Crystal & Symmetry & Theory & Result \\
\hline
SrAgI2Br & C2, no. 5 & r2SCAN+D3(BJ) & unit cell volume 711.2 Å³; number of atoms in the cell 20 \\
Zr3Al & P63/mmc, no. 194 & PET-OMAD-S (machine-learned potential) & unit cell volume 163.5 Å³; number of atoms in the cell 8; volume per atom 20.44 Å³ \\